Simulation summary

Within r2SCAN with spin–orbit coupling, p-type transport in BaCaO4 in #2 is found to have a Seebeck coefficient S at T = 900 K and doping concentration 1e+18 cm⁻³ of 857 uV/K, a Seebeck coefficient S at T = 900 K and doping concentration 1e+19 cm⁻³ of 659 uV/K, a Seebeck coefficient S at T = 900 K and doping concentration 1e+20 cm⁻³ of 461 uV/K and a Seebeck coefficient S at T = 900 K and doping concentration 1e+21 cm⁻³ of 269 uV/K.

Within HSE06 with spin–orbit coupling, electrons in Rb2GeSe3 in C2/m is found to have a Seebeck coefficient S at T = 900 K and doping concentration 1e+18 cm⁻³ of -649 uV/K, a Seebeck coefficient S at T = 900 K and doping concentration 1e+19 cm⁻³ of -451 uV/K, a Seebeck coefficient S at T = 900 K and doping concentration 1e+20 cm⁻³ of -257 uV/K and a Seebeck coefficient S at T = 900 K and doping concentration 1e+21 cm⁻³ of -84 uV/K.

Electrons in BaAgScS3 in P21/m was studied in HSE06 with spin–orbit coupling, where its Seebeck coefficient S at T = 900 K and doping concentration 1e+18 cm⁻³ equals -586 uV/K, its Seebeck coefficient S at T = 900 K and doping concentration 1e+19 cm⁻³ equals -389 uV/K, its Seebeck coefficient S at T = 900 K and doping concentration 1e+20 cm⁻³ equals -197 uV/K and its Seebeck coefficient S at T = 900 K and doping concentration 1e+21 cm⁻³ equals -56 uV/K.

Within HSE06 with spin–orbit coupling, p-type transport in NaO5PTe in #2 is found to have a Seebeck coefficient S at T = 900 K and doping concentration 1e+18 cm⁻³ of 743 uV/K, a Seebeck coefficient S at T = 900 K and doping concentration 1e+19 cm⁻³ of 545 uV/K, a Seebeck coefficient S at T = 900 K and doping concentration 1e+20 cm⁻³ of 347 uV/K and a Seebeck coefficient S at T = 900 K and doping concentration 1e+21 cm⁻³ of 154 uV/K.